Calculated properties

## Sr9Cu2Zn4O14 (space group C2/m)
DFT (r2SCAN) results
shear modulus: 43.0 GPa
Young's modulus: 112 GPa
Poisson ratio: 0.30
density: 5.21 g/cm³
hydrostatic bulk modulus: 92.4 GPa
universal anisotropy index: 0.14

## ordered Mg0.5Hg0.5Te (space group R3m)
DFT (r2SCAN) results
shear modulus: 14 GPa
Young's modulus: 36 GPa

## NiRhCuAl (space group F-43m)
DFT (r2SCAN) results
shear modulus: 76.8 GPa
Young's modulus: 204 GPa
Poisson ratio: 0.33
density: 8.60 g/cm³
hydrostatic bulk modulus: 200 GPa
universal anisotropy index: 1.7

## G-phase Sc6Ni16Ge7
DFT (r2SCAN) results
shear modulus: 76.3 GPa
Young's modulus: 198 GPa
Poisson ratio: 0.30
density: 7.40 g/cm³
hydrostatic bulk modulus: 162 GPa
universal anisotropy index: 0.00

## Ag4Cu5O10 (space group P-1)
DFT (r2SCAN) results
shear modulus: 18 GPa
Young's modulus: 49 GPa

## Mn5Co6Ga (space group Cmmm)
DFT (r2SCAN) results
shear modulus: 121 GPa
Young's modulus: 302 GPa
Poisson ratio: 0.25
density: 8.45 g/cm³
hydrostatic bulk modulus: 202 GPa
universal anisotropy index: 0.61

## CaZnSiO4 (space group Cmcm)
DFT (r2SCAN) results
shear modulus: 49.5 GPa
Young's modulus: 132 GPa
Poisson ratio: 0.33
density: 3.90 g/cm³
hydrostatic bulk modulus: 128 GPa
universal anisotropy index: 2.0

## LaRuGeN (space group P4/nmm)
DFT (r2SCAN) results
shear modulus: 57.5 GPa
Young's modulus: 152 GPa
Poisson ratio: 0.32
density: 7.78 g/cm³
hydrostatic bulk modulus: 139 GPa
universal anisotropy index: 0.30

## Ba2NiNbO6 (space group R-3m)
r²SCAN+U results
shear modulus: 73 GPa
Young's modulus: 185 GPa

## Co3(P2O7)2 (space group P2_1/c)
r²SCAN+U results
shear modulus: 51.0 GPa
Young's modulus: 122 GPa
Poisson ratio: 0.20
density: 3.57 g/cm³
hydrostatic bulk modulus: 65.6 GPa
universal anisotropy index: 0.40

## Ba24Zr3TcO31F (space group P4mm)
DFT (r2SCAN) results
shear modulus: 39 GPa
Young's modulus: 98 GPa

## V2O5 (space group Pnma)
r²SCAN+rVV10 results
shear modulus: 36.1 GPa
Young's modulus: 88.3 GPa
Poisson ratio: 0.22
density: 3.49 g/cm³
hydrostatic bulk modulus: 42.5 GPa
universal anisotropy index: 1.3
expt.: V2O5 (Pmmn): bulk modulus 50 GPa; V2O5 (orthorhombic, Pmmn): density 3.35 g/cm³ (theoretical density)